compound	space group	system	functional	remark	result	observed
CaCuIn$_{5}$	P4/mmm, tetragonal	-	r²SCAN	-	shear modulus 14.9 GPa; Young's modulus 40.8 GPa; Poisson's ratio ν 0.37; ρ 6.81 g cm⁻³; bulk modulus 51.6 GPa; Ranganathan–Ostoja-Starzewski anisotropy index 1.9	-
YAlSi2	P-3m1	-	PET-OMat-S (machine-learned potential)	-	arithmetic mean of the Voigt and Reuss shear moduli 38.60 GPa; aggregate Young's modulus Y (VRH) 99.69 GPa; elastic tensor component C$_{11}$ 130.6 GPa; elastic tensor component C$_{12}$ 67.40 GPa; elastic tensor component C$_{13}$ 49.83 GPa; elastic tensor component C$_{33}$ 123.7 GPa	-
Hf$_{6}$MoSb$_{2}$	P-62m, hexagonal	-	r²SCAN	-	Hf 5d projected DOS at the Fermi level (states/eV per Hf atom) 0.62; Mo 4d projected DOS at the Fermi level (states/eV per Mo atom) 0.56; Sb 5s projected DOS at the Fermi level (states/eV per Sb atom) 0.005; Sb 5p projected DOS at the Fermi level (states/eV per Sb atom) 0.065	-
Ti$_{5}$Ge$_{4}$	Pnma, orthorhombic	at a temperature of 300 K	r²SCAN	-	median phonon mean free path for heat conduction 41 nm; median group velocity v$_{g}$ of the heat carriers 3.4 km s⁻¹; median τ of heat-carrying phonons 11 ps	-
Sr$_{6}$ScAl(BO$_{3}$)$_{6}$	R-3, rhombohedral	substitutional La impurity at the Sr site (LaSr)	r2SCAN with HSE06 band edges	further charges may be stable	emission linewidth at room temperature for hole capture by the 0 charge state 0.96 eV	-
Sc$_{6}$NiGa$_{5}$	Cmmm, orthorhombic	-	r²SCAN	-	cell volume per atom 18.2 A^3/atom	-
CrFeB	C2/m, monoclinic	-	r²SCAN	-	chromium 3d occupation number per atom 5.2; occupied Cr 3d band center relative to the Fermi level -2.44 eV; iron 3d occupation number per atom 6.7; occupied Fe 3d band center relative to the Fermi level -2.99 eV; boron 2p occupation number per atom 2.7; occupied B 2p band center relative to the Fermi level -4.72 eV	-
CaYSe$_{2}$	P4/mmm, tetragonal	-	r²SCAN	-	bulk modulus 68 GPa	-
Ni(VO)$_{2}$(PO$_{4}$)$_{2}$	P2$_{1}$/c, monoclinic	-	r2SCAN+U	-	shear modulus 63.1 GPa; Young's modulus 156 GPa; Poisson's ratio ν 0.24; ρ 3.77 g cm⁻³; bulk modulus 93.2 GPa; Ranganathan–Ostoja-Starzewski anisotropy index 0.72	-
WMoCr	Amm2, orthorhombic	-	r²SCAN	-	DOS at E$_{F}$ with SOC 0.44 per eV per atom	-
BiAlF6	R-3	-	r²SCAN	-	median optical excitation energy 9.871 eV	-
YScZn$_{4}$	P6/mmm, hexagonal	-	r²SCAN	-	average Bader volume of Y 17.0 Å3; average Bader volume of Sc 11.6 Å3; average Bader volume of Zn 20.7 Å3	-
AgNO2	Imm2	-	GW (G0W0 from r2SCAN)	-	calculated band gap E$_{g}$ 3.26 eV	-
RbMnIBr$_{2}$	P2$_{1}$/m, monoclinic	-	r2SCAN+U+rVV10	-	formation energy relative to the convex hull 55 meV/atom; ρ 3.99 g cm⁻³; heat of formation with spin-orbit effects included -1.393 eV per atom	-
LiTaCoGa	F-43m, cubic	-	r²SCAN	-	heat of formation -0.28 eV per atom	-
CuAl$_{2}$Se$_{4}$	I-42m, tetragonal	-	PET-OMAD-S (machine-learned potential)	-	bulk modulus 41 GPa	-
NaSrCrO$_{4}$	P2$_{1}$/m, monoclinic	-	r2SCAN+U shifted to the HSE06 gap	-	calculated optical absorption onset relative to E$_{g}$ 0.04 eV; direct absorption coefficient at 589 nm 0.00 per μm; ideal solar cell efficiency for a 0.5 μm thick absorber with direct absorption only 7.0 %	-
LuV$_{0.25}$Fe$_{0.75}$O$_{3}$	Pnma, orthorhombic	random solid solution	HSE	-	calculated band gap E$_{g}$ 2.30 eV	-
BaPdGa	C2/m	-	r²SCAN	-	product of resistivity and electron mean free path along the least favourable axis 41.1 ×10⁻¹⁶ Ω m²	-
RuPd$_{4}$Pt$_{5}$	P4/mmm, tetragonal	-	r²SCAN	-	cell volume per atom 14.9 A^3/atom	-
tungsten	Pm-3n, cubic	-	r²SCAN	-	ρ 18.97 g cm⁻³; signed distance to the hull of all other phases (positive above) 112 meV/atom; E$_{coh}$ 7.87 eV per atom; electronic density of states at the Fermi level N(E$_{F}$) 0.30 per eV per atom	density 19 g/cm³ (β (A15)); W (Im-3m): cohesive energy 8.9 eV per atom (0 K)
MoWCo$_{4}$Ni$_{2}$	Cmmm, orthorhombic	(010) biaxial strain, ε = -2.4%	GGA-PBEsol	-	N(E) within ~0.2 eV of E$_{F}$ 1.188 states/eV per atom; E$_{strained}$ − E$_{unstrained}$ 16.78 meV/atom; mean in-plane stress σ$_{∥}$ (positive = tensile) -10.29 GPa	-
CaZn$_{2}$As$_{2}$	P-3m1, trigonal	-	HSE	-	calculated smallest valence-to-conduction band separation at the same k-point 1.23 eV; calculated energy gap including spin-orbit interaction 1.12 eV; ρ 5.04 g cm⁻³; signed distance to the hull of all other phases (positive above) -99 meV/atom	density 5.06 g/cm³ (CaAl2Si2 type, X-ray density, X-ray diffraction)
a-La$_{0.6}$Si$_{0.4}$O$_{1.7}$ on a GaN substrate	-	-	r²SCAN	a learned potential made the glass	density of the insulating layer 4.93 g cm⁻³; high-frequency dielectric constant of the insulator 3.39	-
BaAg2GaF8	P-1	-	r²SCAN	-	elastic stiffness C24 -10.2 GPa; elastic stiffness C25 3.7 GPa; elastic stiffness C26 -14.9 GPa; elastic stiffness C34 -17.5 GPa; elastic stiffness C35 -11.8 GPa; elastic stiffness C36 -6.7 GPa	-
C$_{22}$H$_{32}$CuF$_{2}$N$_{4}$O$_{6}$	P-1, triclinic	-	r2SCAN+rVV10	-	heat of formation -0.35 eV per atom	-
ScWMoO6	P-31c	-	HSE	-	calculated band gap E$_{g}$ 2.12 eV	-
BaBeTiO$_{4}$	Cm, monoclinic	-	r²SCAN	-	formation energy relative to the convex hull 72 meV/atom; E$_{coh}$ 6.34 eV per atom; ρ 4.02 g cm⁻³	-
6-manganese tetraphosphide	P-1, triclinic	n-type conduction	r2SCAN+SOC	The undoped crystal's own electrons and holes change the coefficient by 10 μV/K or more up to 10¹⁸ per cm³ at 600 K and up to 10²⁰ at 900 K, and the second set's often at heavier doping and lower temperature too. Those values, of which some even have their sign reversed, hang on the gap, and on giving electrons and holes the same relaxation time. r2SCAN usually makes a gap too narrow	Seebeck coefficient S at T = 900 K and doping concentration 1e+20 cm⁻³ -356 uV/K; Seebeck coefficient S at T = 900 K and doping concentration 1e+21 cm⁻³ -177 uV/K	-
Ta$_{5}$Mn$_{4}$Rh	P4/mmm, tetragonal	-	r²SCAN	-	volume-specific absorption cross-section σ$_{abs}$/V of a small sphere in H₂O (400–700 nm) 7.9 μm²/μm³; volume-specific absorption cross-section σ$_{abs}$/V of a small sphere in H₂O (700–1350 nm) 3.7 μm²/μm³	-
Ga$_{3}$BP$_{3}$Sb	Amm2, orthorhombic	-	MACE-MPA-0 (machine-learned potential)	-	heat of formation -0.02 eV per atom	-
Hf$_{2}$ThO$_{3}$I$_{6}$	Cm, monoclinic	-	HSE06+D3(BJ)	-	calculated band gap E$_{g}$ 1.92 eV	-